DFT results

With r2SCAN meta-GGA, we obtain for CaPrAlO$_4$ in I4mm, no. 107 an average volume per atom of 11.9 Å³/atom.
Calculations on Fr$_3$WF$_8$ in I$\bar{4}$2m, no. 121 with r2SCAN+U yield a basal-plane hole effective mass of 16 m₀.